## yttrium iodide (Cmcm)
r2SCAN+rVV10 results
net magnetic moment: 0.0 μB per atom

## CoMnB (P6̄2m)
r²SCAN results
volume: 9 Å³ per atom

## Sc₂CsF₇ (Cmcm)
r2SCAN+rVV10 results
net magnetic moment: 0.0 μB per atom

## ZnCdCa₂Se₄ (P4/mmm)
r2SCAN+D4 results
remark: doubtful
density of states within about 0.2 eV of the Fermi level: 0.069 states/eV per atom

## TaKRb₂Se₄ (P1̄), spin-paired calculation
r²SCAN results
formation energy: -1.3 eV per atom

## ZnCoO₂ (P6̄m2)
MACE-MPA-0 (machine-learned potential) results
lowest optical phonon at the zone centre (negative if imaginary): -159.8 cm⁻¹

## Pb₃Sr₅ (I4/mmm)
PBE results
volume: 39 Å³ per atom

## PtYGe (Pnma)
r2SCAN, from the optical spectrum results
plasma energy of the free electrons: 4.11 eV